DFT results

Formula	Symmetry	Functional	Result
Fe2RhCu	P4/mmm	r²SCAN	quadrupole coupling size (Cu) 9.22 MHz; highest NQR line (Cu) 4.61 MHz
orthorhombic Sc₃Sb₂S	Immm	r²SCAN	density of states within about 0.2 eV of the Fermi level 0.362 states/eV per atom